Calculated properties

antifluorite Na<sub>2</sub>S (Fm-3m) was studied in PBE, where its unit cell volume (Z = 4) equals 287.8 Å³ and its volume per atom equals 23.98 Å³.

Within PBEsol, Sr<sub>4</sub>Au<sub>4</sub>BiSb (P4/m) is found to have a unit cell volume (Z = 1) of 271.8 Å³.

Within PBE+D3(BJ), CdSnO<sub>2</sub> (P4mm) is found to have a unit cell volume (4 atoms) of 68.11 Å³ and a volume per atom of 17.03 Å³.

Within WC, RbCuO<sub>2</sub> (Cmcm) is found to have a unit cell volume (Z = 4) of 311.7 Å³.

ilmenite-type NaNbO<sub>3</sub> was studied in PET-MAD-S 1.6 (machine-learned potential), where its unit cell volume (hexagonal axes, Z = 6) equals 382.7 Å³.

Within r2SCAN, Mn<sub>3</sub>Ga<sub>2</sub>Al<sub>2</sub> (P4/mmm) is found to have a unit cell volume (Z = 1) of 102.1 Å³.

In<sub>3</sub>AsTeSe<sub>2</sub> (Cm) was studied in r²SCAN+rVV10, where its unit cell volume equals 434.3 Å³ and its number of atoms in the cell equals 14.

EuZn<sub>2</sub>Si<sub>2</sub> (I4/mmm) was studied in r2SCAN, where its unit cell volume (10 atoms) equals 181.8 Å³.

InAl<sub>3</sub>As<sub>2</sub>Sb<sub>2</sub> (Pm) was studied in PBEsol (remark: doubtful), where its unit cell volume equals 217.5 Å³ and its number of formula units Z equals 1.

Within HSE06+D3, SbAsSe<sub>3</sub> (Pnma) is found to have a unit cell volume of 484.0 Å³ and a number of formula units Z of 4.

Within vdW-DF2, layered Cs<sub>3</sub>Sb<sub>2</sub>I<sub>9</sub> is found to have a unit cell volume (Z = 1) of 708.7 Å³ and a volume per atom of 50.62 Å³.

Within PET-OMat-S+D3(BJ) (machine-learned potential), KLi<sub>2</sub>LaP<sub>2</sub> (P-3m1) is found to have a unit cell volume of 130.8 Å³, a number of atoms in the cell of 6 and a volume per atom of 21.80 Å³.

Within PBEsol, galena (PbS) (Fm-3m) is found to have a unit cell volume (Z = 4) of 205.7 Å³ and a volume per atom of 25.71 Å³.

Within MACE-MPA-0 (machine-learned potential), La<sub>3</sub>Zn<sub>2</sub> (I4/mmm) is found to have a unit cell volume of 286.1 Å³ and a number of formula units Z of 2.

Within MACE-MPA-0 (machine-learned potential), TaNiCo<sub>4</sub> (F-43m) is found to have a unit cell volume of 289.8 Å³ and a number of formula units Z of 4.

Within PBEsol, orthorhombic BaF<sub>2</sub> is found to have a unit cell volume of 208.6 Å³ and a number of formula units Z of 4.

Within AM05, ZrHfCN (P4/mmm) is found to have a unit cell volume of 47.91 Å³ and a number of atoms in the cell of 4.

KScS<sub>2</sub> (P6<sub>3</sub>/mmc) was studied in LDA, where its unit cell volume (Z = 2) equals 171.0 Å³.

Within r²SCAN+rVV10, InSi<sub>2</sub>Sb (Pc) is found to have a unit cell volume (Z = 20) of 2200 Å³.

Within r2SCAN, SrAgTe<sub>2</sub> (P4/nmm) is found to have a unit cell volume of 236.6 Å³ and a number of formula units Z of 2.

Sr<sub>2</sub>PbO<sub>4</sub> (Pbam) was studied in r2SCAN, where its unit cell volume (14 atoms) equals 219.5 Å³.

Within LAK, Tl<sub>6</sub>SeI<sub>4</sub> (P4/mnc) is found to have a unit cell volume (22 atoms) of 932.6 Å³.

Within r²SCAN+rVV10, Hg<sub>5</sub>Cd<sub>12</sub>SnSe<sub>6</sub>S<sub>12</sub> (Cm) is found to have a unit cell volume of 1901 Å³ and a number of formula units Z of 2.

Within optB88-vdW, WMoSe<sub>2</sub>Te<sub>2</sub> (P-6m2) is found to have a unit cell volume of 144.0 Å³ and a number of atoms in the cell of 6.

CuMn2(PO4)3 (P-1) was studied in r²SCAN+U, where its unit cell volume (Z = 2) equals 415.4 Å³.

Within PBEsol, V<sub>2</sub>Ru<sub>2</sub>Pt<sub>3</sub>Au (Fmmm) is found to have a unit cell volume of 454.0 Å³ and a number of formula units Z of 4.

Ag3TaF8 (I422) was studied in r2SCAN, where its unit cell volume equals 344.2 Å³, its number of atoms in the cell equals 24 and its volume per atom equals 14.34 Å³.

Within PBE, Os (P63/mmc) is found to have a unit cell volume (2 atoms) of 28.43 Å³.

WNbCSi (R3m) was studied in PBEsol, where its unit cell volume (hexagonal axes, Z = 3) equals 160.5 Å³.

La2ZrN3 (P-3m1) was studied in HSE06, where its unit cell volume (Z = 1) equals 93.88 Å³ and its volume per atom equals 15.65 Å³.

Within PBEsol, RuPt (P4/nmm) is found to have a unit cell volume (4 atoms) of 56.63 Å³ and a volume per atom of 14.16 Å³.

Within LDA, B2 TiRu (Pm-3m) is found to have a unit cell volume (2 atoms) of 27.72 Å³.